Simulation summary

[r2SCAN] MgAuAgIn [No. 216]: ρ = 9.914 g/cc, average nearest-neighbor distance ⟨dNN⟩ = 2.890 angstrom, a-axis lattice constant = 6.675 angstrom, average Au-site bond length (8 nearest neighbors) = 2.890 angstrom
[HSE06] ZnBeSi2N4 [No. 82], substitutional O impurity at the N site (remark: further charges may be stable): transition level ε(+1/-1) measured from the VBM = 4.62 eV, transition level ε(+1/-1) measured down from the CBM = 0.17 eV
[r2SCAN] GeSiON2 [No. 4]: Fröhlich coupling constant α for electrons = 1.06, conduction-band polaron binding energy = 103 meV, m*_pol (electron) = 0.52 m_e, hole polaron coupling constant (Froehlich alpha) = 3.11, h⁺ polaron binding energy = 315 meV
[HSE06] CsNaTcF6 [No. 163]: computed bandgap = 4.51 eV
[PBEsol] MgTiVO4 [No. 8] (remark: not the ground state): volume per atom = 10.1 A^3/atom
[r²SCAN+rVV10] Sn2PtSe6 [No. 162], (0001) in-plane biaxial strain of +1.5% (remark: without LO-TO splitting): ω_max(Γ) = 232 cm⁻¹
[r2SCAN] LaAl3H12 [R-3m]: electron band mass = 2.00 m_e
[r2SCAN] Sr2LaNbN4 [No. 31]: Kurtz–Perry effective second-harmonic generation coefficient dKP = 8.87 pm/V, maximum SHG coefficient d for parallel pump and harmonic polarizations = 19.1 pm/V, Miller's rule coefficient Δ = 0.095 pm/V